At the r2SCAN level, Au$_6$ZnGa$_2$ (C2/m, No. 12) shows a quadrupole coupling size (Ga) of 21.5 MHz and a highest NQR line (Ga) of 10.8 MHz. At the r2SCAN level, KCuHfSe$_2$S (Cmcm, No. 63) shows a quadrupole coupling size (Cu) of 9.84 MHz, a highest NQR line (Cu) of 5.14 MHz, a field gradient Vzz (Hf) of 4.34 ×10²¹ V/m², a field gradient's asymmetry (Hf) of 0.93, a quadrupole coupling size (Hf) of 353 MHz and a highest NQR line (Hf) of 68.7 MHz. According to r2SCAN+U, La2TiVO6 (P21/c) has a quadrupole coupling size (Ti) of 3.39 MHz, a highest NQR line (Ti) of 0.687 MHz, a field gradient Vzz (V) of 0.42 ×10²¹ V/m², a field gradient's asymmetry (V) of 0.30, a quadrupole coupling size (V) of 0.528 MHz and a highest NQR line (V) of 0.112 MHz. At the r2SCAN+rVV10 level, CsMgSbS$_3$ (P2$_1$/m, No. 11) shows a quadrupole coupling size (Sb) of 286 MHz, a highest NQR line (Sb) of 85.7 MHz, a field gradient Vzz (Mg) of 0.69 ×10²¹ V/m², a field gradient's asymmetry (Mg) of 0.68, a quadrupole coupling size (Mg) of 3.34 MHz and a highest NQR line (Mg) of 0.933 MHz. At the r2SCAN+rVV10 level, Hg(NO$_3$)(OH) (P2$_1$/c, No. 14) shows a quadrupole coupling size (H) of 0.214 MHz and a highest NQR line (H) of 0.165 MHz. According to r2SCAN+rVV10, C$_{16}$H$_{11}$NOS$_2$ (P$\bar{1}$, No. 2) has a quadrupole coupling size (N) of 3.91 MHz and a highest NQR line (N) of 3.37 MHz. At the r2SCAN level, La$_2$Ni$_2$Zn (Immm, No. 71) shows a quadrupole coupling size (Ni) of 24.2 MHz, a highest NQR line (Ni) of 12.1 MHz, a field gradient Vzz (Zn) of 7.52 ×10²¹ V/m², a field gradient's asymmetry (Zn) of 0.63, a quadrupole coupling size (Zn) of 22.2 MHz and a highest NQR line (Zn) of 6.23 MHz. According to r2SCAN, Ca$_3$Ni$_4$Ga$_4$ (I$\bar{4}$3m, No. 217) has a quadrupole coupling size (Ni) of 2.47 MHz, a highest NQR line (Ni) of 1.24 MHz, a field gradient Vzz (Ga) of -9.70 ×10²¹ V/m², a field gradient's asymmetry (Ga) of 0.00, a quadrupole coupling size (Ga) of 40.1 MHz and a highest NQR line (Ga) of 20.0 MHz. According to r2SCAN, CaO$_2$ (I4/mmm, No. 139) has a quadrupole coupling size (O) of 18.6 MHz and a highest NQR line (O) of 5.58 MHz. According to r2SCAN, ScMgZr$_2$O (P4/mmm, No. 123) has a quadrupole coupling size (Mg) of 1.26 MHz, a highest NQR line (Mg) of 0.377 MHz, a field gradient Vzz (Zr) of 4.30 ×10²¹ V/m², a field gradient's asymmetry (Zr) of 0.20, a quadrupole coupling size (Zr) of 18.3 MHz and a highest NQR line (Zr) of 5.44 MHz. According to r2SCAN, CsBiUO$_6$ (Imma, No. 74) has a quadrupole coupling size (Bi) of 140 MHz, a highest NQR line (Bi) of 23.3 MHz, a field gradient Vzz (U) of -23.8 ×10²¹ V/m² and a field gradient's asymmetry (U) of 1. At the r2SCAN+rVV10 level, Cs$_2$HgCl$_2$F$_2$ (I4/mmm, No. 139) shows a quadrupole coupling size (Cl) of 28.2 MHz, a highest NQR line (Cl) of 14.1 MHz, a field gradient Vzz (F) of 8.25 ×10²¹ V/m² and a field gradient's asymmetry (F) of 0.14.